r2SCAN gives HfCrAs (P-62m) a net moment of 2.50 μB/formula unit.
r2SCAN predicts that Ta5Co8 (R-3m) has a total spin moment of 0.00 μB per formula unit.